DFT results

Li4SrCaSi2O8 (No. 57); DFT-r2SCAN; S_vib at 50 K 10 J/(mol K); S_vib at 100 K 48 J/(mol K); S_vib at 200 K 149 J/(mol K); S_vib at 298 K 245 J/(mol K); S_vib at 600 K 469 J/(mol K); S_vib at 1000 K 658 J/(mol K)
CoInF6 (No. 2); r²SCAN+U; S_vib at 50 K 16.8 J/(mol K); S_vib at 100 K 56.0 J/(mol K); S_vib at 200 K 135.2 J/(mol K); S_vib at 298 K 197.6 J/(mol K); S_vib at 600 K 324.0 J/(mol K); S_vib at 1000 K 423.2 J/(mol K)
SmCrS3 (No. 62); DFT-r2SCAN; S_vib at 50 K 10.0 J/(mol K); S_vib at 100 K 37.5 J/(mol K); S_vib at 200 K 94.0 J/(mol K); S_vib at 298 K 136.5 J/(mol K); S_vib at 600 K 219.0 J/(mol K); S_vib at 1000 K 282.0 J/(mol K)
Mg4MnO5 (No. 12); r²SCAN+U; S_vib at 50 K 2 J/(mol K); S_vib at 100 K 19 J/(mol K); S_vib at 200 K 86 J/(mol K); S_vib at 298 K 153 J/(mol K); S_vib at 600 K 304 J/(mol K); S_vib at 1000 K 426 J/(mol K)
ordered Mg0.2Cd0.8O (No. 87); DFT-r2SCAN; S_vib at 50 K 4.0 J/(mol K); S_vib at 100 K 14.8 J/(mol K); S_vib at 200 K 35.6 J/(mol K); S_vib at 298 K 51.8 J/(mol K); S_vib at 600 K 84.0 J/(mol K); S_vib at 1000 K 109.0 J/(mol K)
Zn2Ge2As3P (No. 5); DFT-r2SCAN; S_vib at 50 K 26.4 J/(mol K); S_vib at 100 K 81.6 J/(mol K); S_vib at 200 K 180.0 J/(mol K); S_vib at 298 K 250.4 J/(mol K); S_vib at 600 K 384.0 J/(mol K); S_vib at 1000 K 484.0 J/(mol K)
CaAg2GaF8 (No. 10); DFT-r2SCAN; S_vib at 50 K 47 J/(mol K); S_vib at 100 K 120 J/(mol K); S_vib at 200 K 252 J/(mol K); S_vib at 298 K 350 J/(mol K); S_vib at 600 K 545 J/(mol K); S_vib at 1000 K 695 J/(mol K)
K2HgSnSe4 (No. 121); r²SCAN+rVV10; S_vib at 50 K 66.4 J/(mol K); S_vib at 100 K 155.2 J/(mol K); S_vib at 200 K 275.2 J/(mol K); S_vib at 298 K 350.4 J/(mol K); S_vib at 600 K 488.0 J/(mol K); S_vib at 1000 K 589.6 J/(mol K)
C4H7ON (No. 2); r²SCAN+rVV10; S_vib at 50 K 14 J/(mol K); S_vib at 100 K 39 J/(mol K); S_vib at 200 K 81 J/(mol K); S_vib at 298 K 116 J/(mol K); S_vib at 600 K 213 J/(mol K); S_vib at 1000 K 322 J/(mol K)
Y4ZrN5 (No. 87); DFT-r2SCAN; S_vib at 50 K 8 J/(mol K); S_vib at 100 K 43 J/(mol K); S_vib at 200 K 129 J/(mol K); S_vib at 298 K 204 J/(mol K); S_vib at 600 K 360 J/(mol K); S_vib at 1000 K 483 J/(mol K)
Cs2CuNbSe4 (No. 70); r²SCAN+rVV10; S_vib at 50 K 75.2 J/(mol K); S_vib at 100 K 162.4 J/(mol K); S_vib at 200 K 278.4 J/(mol K); S_vib at 298 K 352.8 J/(mol K); S_vib at 600 K 489.6 J/(mol K); S_vib at 1000 K 590.4 J/(mol K)
Ca5MgS6 (No. 12); DFT-r2SCAN; S_vib at 50 K 16 J/(mol K); S_vib at 100 K 85 J/(mol K); S_vib at 200 K 229 J/(mol K); S_vib at 298 K 335 J/(mol K); S_vib at 600 K 534 J/(mol K); S_vib at 1000 K 685 J/(mol K)